When GaAl3N4 (space group P3m1) is calculated with Boltzmann equation in the hybrid HSE06, the coherence fraction κC/κL at room temperature (HSE06, BTE) is 0.00 %, the κph anisotropy ratio (max/min, 300 K, HSE06-BTE) is 2.25, the lowest principal lattice thermal conductivity (LTC) at room temperature from an HSE06 phonon BTE calculation is 87.44 W m⁻¹ K⁻¹, the avg. phonon linewidth/frequency (300 K, BTE, HSE06) is 0.20 %, the mean phonon thermal conductivity at room temperature from Boltzmann transport with the HSE06 hybrid functional is 160.07 W m⁻¹ K⁻¹ and the isotropically averaged κph for 20 nm grains at room temperature at the HSE06 level is 20.8 W m⁻¹ K⁻¹. When spinel Fe₂ZnO₄ is calculated with Boltzmann equation in the hybrid HSE06, the coherence fraction κC/κL at room temperature (HSE06, BTE) is 3.19 % and the avg. phonon linewidth/frequency (300 K, BTE, HSE06) is 2.41 %. We ran Boltzmann equation in the hybrid HSE06 on Zr₃O₃N₂ (space group Cmcm) and found that its coherence fraction κC/κL at room temperature (HSE06, BTE) is 3.00 %, its κph anisotropy ratio (max/min, 300 K, HSE06-BTE) is 1.40, its smallest principal value of the lattice thermal conductivity tensor at room temperature (HSE06) is 12.8 W m⁻¹ K⁻¹, its avg. phonon linewidth/frequency (300 K, BTE, HSE06) is 1.60 % and its mean phonon thermal conductivity at room temperature from Boltzmann transport with the HSE06 hybrid functional is 15.68 W m⁻¹ K⁻¹. We ran Boltzmann equation in the hybrid HSE06 on beta′-MoO₃ (space group P2₁/c) and found that its coherence fraction κC/κL at room temperature (HSE06, BTE) is 21.80 %, its κph anisotropy ratio (max/min, 300 K, HSE06-BTE) is 2.44, its smallest principal value of the lattice thermal conductivity tensor at room temperature (HSE06) is 3.08 W m⁻¹ K⁻¹, its avg. phonon linewidth/frequency (300 K, BTE, HSE06) is 3.57 % and its mean phonon thermal conductivity at room temperature from Boltzmann transport with the HSE06 hybrid functional is 4.74 W m⁻¹ K⁻¹. We ran Boltzmann equation in the hybrid HSE06 on Nb₃N₂ (space group R3̄c) and found that its coherence fraction κC/κL at room temperature (HSE06, BTE) is 0.16 % and its avg. phonon linewidth/frequency (300 K, BTE, HSE06) is 0.13 %. When ZrBaN₂ (space group P4/nmm) is calculated with Boltzmann equation in the hybrid HSE06, the coherence fraction κC/κL at room temperature (HSE06, BTE) is 3.64 %, the κph anisotropy ratio (max/min, 300 K, HSE06-BTE) is 1.94, the lowest principal lattice thermal conductivity (LTC) at room temperature from an HSE06 phonon BTE calculation is 2.92 W m⁻¹ K⁻¹, the avg. phonon linewidth/frequency (300 K, BTE, HSE06) is 2.21 % and the directionally averaged HSE06 κL at room temperature is 4.75 W m⁻¹ K⁻¹. We ran Boltzmann equation in the hybrid HSE06 on nordenskiöldine (CaSnB₂O₆) and found that its coherence fraction κC/κL at room temperature (HSE06, BTE) is 2.25 %, its κph anisotropy ratio (max/min, 300 K, HSE06-BTE) is 1.75, its smallest principal value of the lattice thermal conductivity tensor at room temperature (HSE06) is 7.21 W m⁻¹ K⁻¹, its avg. phonon linewidth/frequency (300 K, BTE, HSE06) is 1.24 % and its mean phonon thermal conductivity at room temperature from Boltzmann transport with the HSE06 hybrid functional is 10.82 W m⁻¹ K⁻¹. When Nb₂CoMg₂O₈ (space group C2/c) is calculated with Boltzmann equation in the hybrid HSE06, the coherence fraction κC/κL at room temperature (HSE06, BTE) is 14.02 % and the avg. phonon linewidth/frequency (300 K, BTE, HSE06) is 2.02 %. When TaGdO₄ (space group P2/c) is calculated with Boltzmann equation in the hybrid HSE06, the coherence fraction κC/κL at room temperature (HSE06, BTE) is 4.93 % and the avg. phonon linewidth/frequency (300 K, BTE, HSE06) is 1.92 %. When CuInAl4S8 (space group R3m) is calculated with Boltzmann equation in the hybrid HSE06, the coherence fraction κC/κL at room temperature (HSE06, BTE) is 7.56 %, the κph anisotropy ratio (max/min, 300 K, HSE06-BTE) is 1.21, the lowest principal lattice thermal conductivity (LTC) at room temperature from an HSE06 phonon BTE calculation is 4.10 W m⁻¹ K⁻¹, the avg. phonon linewidth/frequency (300 K, BTE, HSE06) is 2.22 % and the directionally averaged HSE06 κL at room temperature is 4.4 W m⁻¹ K⁻¹.